V4CrCN4 (I4mm) by r²SCAN (remark: doubtful; another spin order may be lower) → magnetic moment 1.13 μB/formula unit
SnAsI (R3m, rhombohedral) by HSE06+D3 → magnetic moment 0.00 μB/formula unit
CsBeScSe3 (Cmcm) by r²SCAN → magnetic moment 0.00 μB/formula unit
Bi2GeTe4 (R-3m, rhombohedral) by optB86b-vdW → magnetic moment 0.00 μB/formula unit
GeSi5N8 (P-1) by r²SCAN → magnetic moment 0.00 μB/formula unit
Li4UO5 (I4/m) by r2SCAN+rVV10 → magnetic moment 0.00 μB/formula unit
RbMoO3 (Pm-3m) by r²SCAN → magnetic moment 0.13 μB/formula unit
BaCu9Zn4 (I4/mcm) by r²SCAN → magnetic moment 0.00 μB/formula unit